Q: What does PET-MAD-S 1.6 (machine-learned potential) give for tetragonal Ra$_{2}$GeO$_{4}$ (space group I4/mmm, No. 139)?
A: The unit-cell volume (14 atoms) is 224.7 Å³ and the volume per atom is 16.05 Å³.

Q: What does DFT-PBEsol give for monoclinic Co$_{3}$Ni$_{3}$Sn$_{4}$TeS$_{3}$ (space group Cm, No. 8)?
A: The unit cell volume (28 atoms) is 447.7 Å³.

Task: estimate the DFT-PBEsol result for tetragonal HfZrIr$_{2}$Co$_{2}$Tl$_{2}$ (space group P-4m2, No. 115).
Answer: cell volume V 130.9 Å³, number of formula units Z 1 and volume per atom 16.37 Å³

Q: What does HSEsol give for orthorhombic CsYCdSe$_{3}$ (space group Cmcm, No. 63)?
A: The volume of the unit cell is 739.4 Å³ and the number of formula units Z is 4.

Q: What does PET-OMat-S (machine-learned potential) give for tetragonal Pb$_{2}$CoHgO$_{4}$ (space group P4/mmm, No. 123)?
A: The conventional cell volume is 153.0 Å³ and the number of atoms in the cell is 8.

Q: What does EAM (force field) give for trigonal Ti$_{2}$AgAl$_{3}$ (space group P3m1, No. 156)?
A: The volume of the conventional unit cell is 103.3 Å³ and the number of formula units Z is 1.

Q: What does DFT-PBE give for rhombohedral HgMgSeTe (space group R3m, No. 160)?
A: The conventional cell volume (hexagonal axes) is 382.5 Å³, the number of formula units Z is 3 and the volume per atom is 31.87 Å³.

Task: estimate the DFT-PBEsol result for orthorhombic CuPt$_{2}$NiAl$_{4}$ (space group Cmmm, No. 65).
Answer: conventional cell volume (16 atoms) 213.4 Å³ and volume per atom 13.34 Å³

Task: estimate the r2SCAN+rVV10 result for hexagonal LaY$_{3}$Rh$_{3}$PtSbTe$_{3}$ (space group P6$_{3}$mc, No. 186).
Answer: unit cell volume 560.6 Å³ and number of formula units Z 2

Q: What does DFT (r2SCAN) give for orthorhombic SrNiSn$_{4}$ (space group Cmcm, No. 63)?
A: The unit cell volume (Z = 4) is 590.2 Å³ and the volume per atom is 24.59 Å³.

Task: estimate the HISS+SOC result for In3SbP3As (space group Amm2).
Answer: conventional cell volume (16 atoms) 407.0 Å³

Q: What does DFT (r2SCAN) give for monoclinic GeP (space group C2/m, No. 12)?
A: The volume of the unit cell (Z = 12) is 548.4 Å³ and the volume per atom is 22.85 Å³.

Q: What does r2SCAN+rVV10 give for cubic La$_{2}$AgHg (space group Fm-3m, No. 225)?
A: The volume of the unit cell (Z = 4) is 453.1 Å³.

Task: estimate the PET-OMat-S (machine-learned potential) result for orthorhombic Zr$_{4}$N (space group Cmce, No. 64).
Answer: unit cell volume (20 atoms) 389.1 Å³ and volume per atom 19.46 Å³

Q: What does DFT-PBEsol give for Na2H6GeO6 (space group R-3)?
A: The volume of the conventional unit cell (hexagonal axes) is 372.1 Å³ and the number of atoms in the cell is 45.

Task: estimate the DFT (r2SCAN) result for GaPN2 (space group I-42d).
Answer: cell volume (Z = 4) 192.5 Å³

Q: What does DFT (r2SCAN) give for tetragonal ThRhSi$_{3}$ (space group I4mm, No. 107)?
A: The unit cell volume (Z = 2) is 175.6 Å³.

Q: What does GFN1-xTB (tight binding) give for trigonal InGa$_{3}$Al$_{2}$As$_{6}$ (space group P3m1, No. 156)?
A: The unit cell volume is 281.4 Å³, the number of formula units Z is 1 and the volume per atom is 23.45 Å³.

Task: estimate the DFT-PBEsol result for monoclinic Sr$_{2}$HfPtO$_{6}$ (space group C2/m, No. 12).
Answer: conventional cell volume (Z = 2) 255.6 Å³ and volume per atom 12.78 Å³

Q: What does optB86b-vdW give for orthorhombic Ti$_{3}$VSi$_{8}$ (space group C222, No. 21)?
A: The conventional cell volume is 329.3 Å³ and the number of formula units Z is 2.

Q: What does PET-MAD-S 1.6 (machine-learned potential) give for orthorhombic TiSn$_{3}$O$_{8}$ (space group Immm, No. 71)?
A: The unit cell volume is 280.4 Å³ and the number of atoms in the cell is 24.

Task: estimate the DFT-PBEsol result for orthorhombic VTa$_{2}$NbSe$_{8}$ (space group Pmmm, No. 47).
Answer: volume of the unit cell (Z = 1) 264.5 Å³ and volume per atom 22.04 Å³

Task: estimate the r2SCAN+U result for triclinic Co$_{2}$MnSiO$_{6}$ (space group P-1, No. 2).
Answer: unit cell volume 804.0 Å³ and number of atoms in the cell 80

Q: What does DFT (r2SCAN) give for tetragonal Ag$_{2}$HgSiS$_{4}$ (space group I-42m, No. 121)?
A: The cell volume V is 358.6 Å³, the number of formula units Z is 2 and the volume per atom is 22.41 Å³.

Q: What does DFT (r2SCAN) give for zinc-blende MgTe?
A: The unit-cell volume is 270.3 Å³ and the number of formula units Z is 4.

Task: estimate the HSE12s+SOC result for CaPtAuAl2 (space group Fmm2).
Answer: unit cell volume 391.1 Å³, number of formula units Z 4 and volume per atom 19.56 Å³

Q: What does MN15 give for tetragonal Ga$_{3}$PAs$_{2}$ (space group I-4m2, No. 119)?
A: The unit cell volume (12 atoms) is 259.7 Å³ and the volume per atom is 21.64 Å³.

Task: estimate the SevenNet-l3i5 (machine-learned potential) result for monoclinic RbKCuP (space group P2$_{1}$/m, No. 11).
Answer: unit cell volume 226.9 Å³ and number of atoms in the cell 8

Q: What does SevenNet-0 (machine-learned potential) give for Lu2YAlO6 (space group I4/m)?
A: The cell volume is 242.7 Å³ and the number of atoms in the cell is 20.

Task: estimate the SG4 result for tetragonal SrZn$_{2}$PtGe (space group I4mm, No. 107).
Answer: volume of the conventional unit cell 194.9 Å³ and number of atoms in the cell 10

Task: estimate the DFT-PBEsol result for monoclinic KHgSe (space group C2/m, No. 12).
Answer: unit cell volume 362.5 Å³, number of formula units Z 4 and volume per atom 30.21 Å³

Task: estimate the PET-OMat-S (machine-learned potential) result for SrCd2SbBi (space group Cm).
Answer: unit cell volume (10 atoms) 326.2 Å³